Calculated properties

Crystal	Space group	System	Functional	Remark	Result
Ni2PdSe6	C2/m, monoclinic	-	r²SCAN+rVV10	-	states at the Fermi level 0.42 per eV per atom
Ti5Ru4Ag	P4/mmm, tetragonal	-	r2SCAN meta-GGA	-	resistivity times mean free path along worst axis 32.7 ×10⁻¹⁶ Ω m²
BaCu2F8	C2	-	r2SCAN meta-GGA	-	electron mass (at 32° from a) 6.8 m_e; electron mass (along b) 8.2 m_e; electron mass (at 32° from the normal to the ab plane) 8.5 m_e
Sr2CuCoN2	Pmmm	temperature: 300, mass of: Sr, mass: 40.1	Boltzmann equation in r²SCAN, with Sr's mass set to 40.1	without scattering by electrons or spins	lattice thermal conductivity along b at 300 K by the Boltzmann equation in r2SCAN, with one element's mass changed 24.94 W/(m K); lattice thermal conductivity along c at 300 K by the Boltzmann equation in r2SCAN, with one element's mass changed 5.94 W/(m K)
Sr5Zn6	Cmmm	-	r2SCAN meta-GGA	-	volume 29.7 Å³/atom
In0.25Al0.0625Ga0.6875As/In0.4375Al0.5Ga0.0625As0.75P0.25 interface (substrate: InP(001))	-	-	HSE06+SOC	-	electron barrier from the first layer into the second 0.480 eV; hole barrier from the first layer into the second 0.343 eV; calculated first layer's gap 0.722 eV; calculated second layer's gap 1.545 eV
Zn2GeS4	I-42m, tetragonal	temperature: 300, mass of: Zn, mass: 260.0	Boltzmann equation in r²SCAN, with Zn's mass set to 260	-	mean lattice thermal conductivity at 300 K by the Boltzmann equation in r2SCAN, with one element's mass changed 9.00 W/(m K); lattice thermal conductivity in its best direction at 300 K by the Boltzmann equation in r2SCAN, with one element's mass changed 10.88 W/(m K); lattice thermal conductivity in its worst direction at 300 K by the Boltzmann equation in r2SCAN, with one element's mass changed 8.06 W/(m K); ratio of the best direction's lattice thermal conductivity to the worst's at 300 K by the Boltzmann equation in r2SCAN, with one element's mass changed 1.35; mean lattice thermal conductivity with one isotope of each element at 300 K by the Boltzmann equation in r2SCAN, with one element's mass changed 9.78 W/(m K); mean width of the phonons, as a share of their frequency, at 300 K by the Boltzmann equation in r2SCAN, with one element's mass changed 1.42 %
CuPS3	P4_2/mnm, tetragonal	-	DFT (PBEsol)	doubtful: the result may have an error that comes from the set-up or the analysis	mean electron effective mass 1.83 m_e
LiMgAlF6	P321, trigonal	-	r2SCAN meta-GGA	-	static dielectric constant 5.6
Pt(HF2)F4	C2/m, monoclinic	-	r²SCAN+rVV10	-	hole mass (along b) 5.6 m_e; hole mass (at 10° from a) 6.1 m_e; hole mass (at 10° from the normal to the ab plane) 24 m_e
VCr3Pd12	P4/mmm, tetragonal	-	r2SCAN meta-GGA	-	states at the Fermi level per eV per atom of its element (V 3d) 1.71; states at the Fermi level per eV per atom of its element (Cr 3d) 1.32; states at the Fermi level per eV per atom of its element (Pd 4d) 0.91
β-silicon nitride	-	Ge_Si-H_i	HSE06 hybrid DFT	-	binding energy (positive if they attract) (Fermi level at the valence band's top) 0.06 eV; binding energy (positive if they attract) (Fermi level at mid-gap) 0.06 eV; binding energy (positive if they attract) (between neutral defects) 0.33 eV
Mg3MnO4	I4/mmm, tetragonal	-	r2SCAN meta-GGA	-	mean spins with what they induce (Mn) 4.92 μB
SrCaCuSb	I-4m2, tetragonal	-	LDA (VWN)	doubtful: it includes the strain energy of another functional's geometry	energy of mixing from Sr2CuSb and Ca2CuSb in the Fm-3m structure 14.95 meV/atom
Sb(SeO3)F	P2_1/m, monoclinic	holes	HSE06+SOC	-	highest power factor over relaxation time (300 K) 24 ×10¹⁰ W/(m K² s); highest power factor over relaxation time (600 K) 56 ×10¹⁰ W/(m K² s); highest power factor over relaxation time (900 K) 75 ×10¹⁰ W/(m K² s)
VWFe2	P4/mmm, tetragonal	-	r²SCAN+SOC	-	magnetic anisotropy constant 0.95 MJ/m³; magnetic anisotropy energy 0.10 meV per magnetic atom; magnetic anisotropy field 3.4 T; magnetic hardness parameter 1.55; bound on the energy product 99 kJ/m³; spin magnetisation 0.70 T